First-principles data

Q: What does r²SCAN give for HfPd5Zn4 (space group P4/mmm)?
A: The unscreened intraband plasma energy is 5.61 eV, the unscreened plasma energy (minimum over polarisation directions) is 4.87 eV, the lowest plasmon energy is 12.19 eV, the −Re(ε)/Im(ε) at a wavelength of 633 nm is 0.92, the absorptance averaged over the solar spectrum in the opaque limit is 32 % and the visible transmittance T_vis at a film thickness of 10 nm is 41 %.

Q: What does r²SCAN give for YRu4B4 (space group I41/acd)?
A: The unscreened intraband plasma energy is 2.20 eV, the unscreened plasma energy (minimum over polarisation directions) is 1.83 eV, the lowest plasmon energy is 22.70 eV, the absorptance averaged over the solar spectrum in the opaque limit is 44 %, the visible transmittance T_vis at a film thickness of 10 nm is 17 % and the hyperbolic bandwidth is 0.00 eV.

Q: What does r²SCAN give for Nb5Si2P (space group I4/mcm)?
A: The unscreened intraband plasma energy is 4.65 eV, the unscreened plasma energy (minimum over polarisation directions) is 4.53 eV, the lowest plasmon energy is 20.58 eV, the −Re(ε)/Im(ε) at a wavelength of 633 nm is 0.03, the absorptance averaged over the solar spectrum in the opaque limit is 39 % and the visible transmittance T_vis at a film thickness of 10 nm is 25 %.

Q: What does r²SCAN give for Sc2IrPd (space group Fm-3m)?
A: The unscreened intraband plasma energy is 5.81 eV, the lowest plasmon energy is 11.13 eV, the −Re(ε)/Im(ε) at a wavelength of 633 nm is 0.84, the absorptance averaged over the solar spectrum in the opaque limit is 40 %, the visible transmittance T_vis at a film thickness of 10 nm is 46 % and the interband ε_2 averaged over 800–2500 nm is 27.

Task: estimate the r²SCAN result for Ca2MgAu3Ga4 (space group P-4m2).
Answer: unscreened intraband plasma energy 5.98 eV, unscreened plasma energy (minimum over polarisation directions) 5.46 eV, lowest plasmon energy 12.45 eV, −Re(ε)/Im(ε) at a wavelength of 633 nm 0.65, absorptance averaged over the solar spectrum in the opaque limit 29 % and visible transmittance T_vis at a film thickness of 10 nm 37 %

Task: estimate the r²SCAN result for Ti2NiAs (space group P21/m).
Answer: unscreened intraband plasma energy 2.79 eV, unscreened plasma energy (minimum over polarisation directions) 2.06 eV, lowest plasmon energy 18.19 eV, absorptance averaged over the solar spectrum in the opaque limit 46 %, visible transmittance T_vis at a film thickness of 10 nm 22 % and hyperbolic bandwidth 0.00 eV

Q: What does r²SCAN give for La3Mg4Ni4 (space group Immm)?
A: The unscreened intraband plasma energy is 3.04 eV, the unscreened plasma energy (minimum over polarisation directions) is 2.69 eV, the lowest plasmon energy is 11.64 eV, the −Re(ε)/Im(ε) at a wavelength of 633 nm is 0.37, the absorptance averaged over the solar spectrum in the opaque limit is 35 % and the visible transmittance T_vis at a film thickness of 10 nm is 25 %.

Task: estimate the r²SCAN result for Ba2Au3Zn2 (space group Cmcm).
Answer: unscreened intraband plasma energy 3.17 eV, unscreened plasma energy (minimum over polarisation directions) 3.04 eV, lowest plasmon energy 8.36 eV, −Re(ε)/Im(ε) at a wavelength of 633 nm 0.62, absorptance averaged over the solar spectrum in the opaque limit 38 % and visible transmittance T_vis at a film thickness of 10 nm 37 %

Task: estimate the r²SCAN result for ScTi3Co4 (space group P4/mmm).
Answer: unscreened intraband plasma energy 4.25 eV, lowest plasmon energy 15.35 eV, absorptance averaged over the solar spectrum in the opaque limit 49 %, visible transmittance T_vis at a film thickness of 10 nm 20 %, hyperbolic bandwidth 0.00 eV and interband ε_2 averaged over 800–2500 nm 12

Q: What does r²SCAN give for CaAu4Ga2Sn (space group R-3m)?
A: The unscreened intraband plasma energy is 5.74 eV, the unscreened plasma energy (minimum over polarisation directions) is 2.64 eV, the lowest plasmon energy is 12.09 eV, the −Re(ε)/Im(ε) at a wavelength of 633 nm is 0.81, the absorptance averaged over the solar spectrum in the opaque limit is 26 % and the visible transmittance T_vis at a film thickness of 10 nm is 18 %.

Q: What does r²SCAN give for CaScRh2 (space group P4/mmm)?
A: The unscreened intraband plasma energy is 5.82 eV, the unscreened plasma energy (minimum over polarisation directions) is 5.51 eV, the lowest plasmon energy is 10.62 eV, the −Re(ε)/Im(ε) at a wavelength of 633 nm is 0.56, the absorptance averaged over the solar spectrum in the opaque limit is 38 % and the visible transmittance T_vis at a film thickness of 10 nm is 42 %.

Q: What does r²SCAN give for SrAuZn (space group P-6m2)?
A: The unscreened intraband plasma energy is 5.59 eV, the unscreened plasma energy (minimum over polarisation directions) is 4.30 eV, the lowest plasmon energy is 4.21 eV, the width of the transparent region above the plasmon frequency is 0.00 eV, the −Re(ε)/Im(ε) at a wavelength of 633 nm is 0.54 and the absorptance averaged over the solar spectrum in the opaque limit is 32 %.